Q: What does r2SCAN+U give for CoMoF₆ (0001) (space group R3̄) (outermost layer 3 F, subsurface Mo, from the bulk band edges)?
A: The CBM depth below vacuum is 6.22 eV.

Q: What does r2SCAN+rVV10 give for C₇H₇KO₆S (001) (space group P1̄) (outermost layer 2 O, subsurface K, from the bulk band edges)?
A: The CBM depth below vacuum is 2.83 eV.

Task: estimate the r2SCAN result for thallium(I) orthophosphate (112̄0) (space group P6₃) (outermost layer Tl, subsurface Tl, from the bulk band edges).
Answer: CBM depth below vacuum 2.24 eV

Task: estimate the PBEsol result for MgHg₂S₃ (100) (space group Cmc2₁) (d_slab = 12.3 Å).
Answer: CBM depth below vacuum 4.61 eV

Q: What does HSE06 give for Cu₂MoO₄ (111) (space group Fddd) (outermost layer half a plane of Cu, subsurface CuO₃, from the bulk band edges)?
A: The CBM depth below vacuum is 3.46 eV.

Task: estimate the PBEsol result for the (010) surface of BaCu2Sb2Se6 (space group P-1) (20.4 Å film).
Answer: CBM depth below vacuum 4.88 eV

Task: estimate the HSE06 result for orthorhombic zirconium tungstate phosphate (100) (outermost layer O, subsurface O, O and P, from the bulk band edges).
Answer: CBM depth below vacuum 4.03 eV

Q: What does HSE06 give for the (10-1) surface of KLi2(OH)3 (space group P21/m) (ending in H over KH, from the bulk band edges)?
A: The CBM depth below vacuum is -1.20 eV.

Task: estimate the HSE06 result for the (001) surface of CdZn4Se5 (space group I-4m2) (ending in half a plane of Zn over Se and Cd, from the bulk band edges).
Answer: CBM depth below vacuum 3.75 eV

Q: What does r2SCAN give for SrZn₂F₆ (010) (space group C2/m) (outermost layer SrZn₂F₆, subsurface SrZn₂F₆, from the bulk band edges)?
A: The CBM depth below vacuum is 2.37 eV.

Task: estimate the HSE06 result for BaBi₂O₆ (112̄0) (space group P3̄1m) (d_slab = 5.6 Å).
Answer: CBM depth below vacuum 5.37 eV

Task: estimate the HSE06 result for Zn₂WO₄ (110) (space group C2/c) (outermost layer Zn, subsurface O, from the bulk band edges).
Answer: CBM depth below vacuum 2.43 eV

Q: What does HSE06 give for ordered CuInSe₁.₅S₀.₅ (110) (space group C2) (outermost layer S, subsurface In, from the bulk band edges)?
A: The CBM depth below vacuum is 4.98 eV.

Task: estimate the r2SCAN+rVV10 result for the (11-1) surface of Cu2MgSiTe3S (space group Cm) (ending in Te over Si, from the bulk band edges).
Answer: CBM depth below vacuum 4.12 eV

Q: What does HSE06 give for Ba₂BiO₄ (001) (space group P1) (outermost layer O, subsurface O, 2 Ba and O, from the bulk band edges)?
A: The CBM depth below vacuum is 2.10 eV.

Task: estimate the mBEEF result for the (010) surface of BaSnO3 (space group C2/c) (10.4 Å film).
Answer: CBM depth below vacuum 2.51 eV
As measured, BaSnO3 (Pm-3m) has a surface electron affinity of 3.91 eV.

Q: What does rev-vdW-DF2 give for the (100) surface of Ca4BiTe2Br (space group I4/mmm) (12.5 Å film)?
A: The CBM depth below vacuum is 2.95 eV.

Task: estimate the HSE06 result for Sr₄Hf₃SnO₁₂ (001) (space group P1̄) (outermost layer Sr₂O₂, subsurface 2 O and 2 Hf, from the bulk band edges).
Answer: CBM depth below vacuum -0.84 eV

Q: What does r2SCAN give for CaCuF₄ (100) (space group I4/mcm) (outermost layer 2 F, subsurface CaCu, from the bulk band edges)?
A: The CBM depth below vacuum is 5.63 eV.

Task: estimate the HSE06 result for VGaO₃ (110) (space group Cmcm) (d_slab = 9.0 Å) (remark: not the ground state; doubtful: the cell's symmetry or starting geometry may have kept it from a lower structure).
Answer: CBM depth below vacuum 4.35 eV

Q: What does r2SCAN+U give for Ca₂MnVO₆ (010) (space group P2₁/m) (outermost layer Ca₂O₂, subsurface 2 O, from the bulk band edges)?
A: The CBM depth below vacuum is 2.04 eV.

Q: What does r2SCAN give for barium gallate (0001) (space group P6₃22) (outermost layer Ga, subsurface 3 O, from the bulk band edges)?
A: The CBM depth below vacuum is 2.99 eV.

Q: What does LDA give for yttrium sesquisulfide (010) (space group Pnma) (d_slab = 5.7 Å)?
A: The CBM depth below vacuum is 4.19 eV.

Q: What does HSE06 give for Nb₂RuPtSn₂ (110) (space group I4̄2d) (outermost layer Nb₂RuPtSn₂, subsurface Nb₂RuPtSn₂, from the bulk band edges)?
A: The CBM depth below vacuum is 3.60 eV.